HSE06 predicts that CeTe4Br6 in C2/m has a theoretical band gap of 1.2 eV.
r2SCAN gives Y2PtGe2 in P4/mbm an absorption of a small sphere in water (400 to 700 nm) of 13 μm²/μm³ and an absorption of a small sphere in water (700 to 1350 nm) of 4.7 μm²/μm³.
r2SCAN gives ScTaNi2Pt4 in Pmm2, orthorhombic a formation energy of -0.8 eV/atom.
r2SCAN gives Nb3WMo4 in P4/mmm a bulk modulus of 241 GPa.
r2SCAN+rVV10 gives C7H9NO3 in P21/c, monoclinic a mean Bader charge (C) of 0.30 e, a mean Bader charge (H) of 0.32 e, a mean Bader charge (O) of -1.26 e and a mean Bader charge (N) of -1.21 e.
r2SCAN predicts that Mg3Ga2Al in Ibam, orthorhombic has a states at the Fermi level per eV per atom of its element (Ga 4s) of 0.047, a states at the Fermi level per eV per atom of its element (Ga 4p) of 0.46 and a states at the Fermi level per eV per atom of its element (Al 3p) of 0.18.
r2SCAN gives Mg2CrB6 in Pbam, orthorhombic a nearest neighbours (B–B) of 1.72 Å, a nearest neighbours (Cr–B) of 2.24 Å and a nearest neighbours (Mg–B) of 2.42 Å.
r2SCAN gives a neutral Ti vacancy in InTi4N3 in P63/mmc (site 4e at 0 0 0.15, Ti-rich) a formation energy of 3.1 eV.
r2SCAN predicts that a (100) slab of MgRu2Ge2 in I4/mmm, tetragonal (4.2 Å film) has a surface energy of 1.7 J/m2.
r2SCAN+rVV10 predicts that PoS2 in C2/m, monoclinic has a theoretical band gap of 1.1 eV.
LDA gives CuSn2Te3 in Immm, orthorhombic a density of states within about 0.2 eV of the Fermi level of 0.404 states/eV per atom.
r2SCAN gives VCo2Ir in P4/mmm, tetragonal a states at the Fermi level per eV per atom of its element (V 3d) of 0.31, a states at the Fermi level per eV per atom of its element (Co 3d) of 0.89 and a states at the Fermi level per eV per atom of its element (Ir 5d) of 0.34.
r2SCAN gives the 121Sb Mössbauer effect in ordered Hf0.5Ti0.5IrSb in Pm, monoclinic a mean isomer shift against InSb of 2.87 mm/s.
r2SCAN predicts that CaNiPdP2 in I-4m2, tetragonal has a resistivity times mean free path along worst axis of 15.0 ×10⁻¹⁶ Ω m².
r2SCAN predicts that U2Co3Al9 in Cmcm, orthorhombic has a nearest neighbours (Co–Al) of 2.47 Å and a nearest neighbours (U–Al) of 2.95 Å.
r2SCAN with HSE06 band edges gives Se vacancy in YBO2Se in Cmc21 (remark: further charges may be stable) an emission width at 300 K (electron capture at charge +2) of 0.45 eV.
r2SCAN+rVV10 predicts that NH4Be(NH3)F3·NH3 in P212121, orthorhombic has a volume of 8 Å³/atom.
r2SCAN+rVV10 with HSE06 band edges predicts that I vacancy in Tc3Se4I in P21/c (in the growth that favours it most) has a formation energy with Fermi level at valence band top (charge +1) of 0.56 eV, a formation energy with Fermi level at valence band top (charge 0) of 1.26 eV and a formation energy with Fermi level at valence band top (charge -1) of 2.34 eV.
LDA gives Al2SSe2 in Cc, monoclinic (+1% biaxial strain in the (010) plane) an energy relative to the unstrained cell of 0.967 meV/atom and a mean in-plane stress, positive in tension of 0.729 GPa.
PET-OMAD-S (machine-learned potential) predicts that La4Sn3 in R-3, rhombohedral (remark: doubtful: it relaxed to a cell whose proportions differ from the given one's by over 8%) has an elastic constant C44 of 19.42 GPa, a Poisson's ratio (Hill average) of 0.350, a longitudinal speed of sound in a polycrystal of 3.030 km/s, a transverse speed of sound in a polycrystal of 1.455 km/s and an elastic Debye temperature of 155.3 K.
r2SCAN+rVV10 gives C14H14B2N2NiO8S4 in P-1, triclinic an electrons per atom (filled shells, N 2p) of 2.9, a band centre from the valence band top (filled shells, N 2p) of -7.60 eV, an electrons per atom (filled shells, H 1s) of 0.5, a band centre from the valence band top (filled shells, H 1s) of -7.81 eV, an electrons per atom (filled shells, Ni 3d) of 8.7 and a band centre from the valence band top (filled shells, Ni 3d) of -1.56 eV.
r2SCAN gives Sc2NbAlB8 in P6/mmm, hexagonal a reflectance (450 nm) of 46 %, a reflectance (550 nm) of 58 %, a reflectance (633 nm) of 57 % and a reflectance (650 nm) of 57 %.
r2SCAN gives BeCdSi2P4 in I-4 (at 300 K) a lattice thermal conductivity of 20 W/(m K), an isotopically pure lattice thermal conductivity of 21 W/(m K), a lattice thermal conductivity in 100 nm grains of 7.8 W/(m K), a lattice thermal diffusivity of 11 mm²/s, an isochoric heat capacity of 1.78 MJ/(m³ K) and a heat capacity weighted anharmonic linewidth percent of frequency of 0.43.
r2SCAN gives V2NiAu in P4/mmm, tetragonal a states at the Fermi level per eV per atom of its element (V 3d) of 1.27, a states at the Fermi level per eV per atom of its element (Ni 3d) of 0.80 and a states at the Fermi level per eV per atom of its element (Au 5d) of 0.19.